Simulation summary

crystal & space group & system & method & cleavage energy Ecl [J/m2] \\
\hline
MoReS2Te2 & Cm & sheet, 2 layers & PBE+D3(BJ) & 0.66 \\
rhombohedral In2TeSe & R3m, No. 160 & ultrathin sheet, 2 layers & PBE+D4 & 0.32 \\
SnO & Pmn21 & sheet, 3 layers & CHGNet 0.3.0+D3(BJ) (machine-learned potential) & 0.35 \\
Hf2TiS6 & C2/m & sheet, 1 layer & PBE+D3(BJ) & 0.43 \\
24H-cadmium iodide & - & ultrathin sheet, 2 layers & optB88-vdW & 0.25 \\
rhombohedral indium(III) telluride & R-3m, No. 166 & ultrathin sheet, 2 layers & vdW-DF-cx & 0.43 \\
3R-molybdenum diselenide & - & ultrathin sheet, 1 layer & PBE+D3(BJ) & 0.56 \\
HfS3 & P21/m & sheet, 2 layers & r2SCAN+D3(BJ) & 0.38 \\